DFT results

Q: What does r2SCAN give for monoclinic CsSb2F11 (No. 14)?
A: The elastic constant (C46) is -0.7 GPa.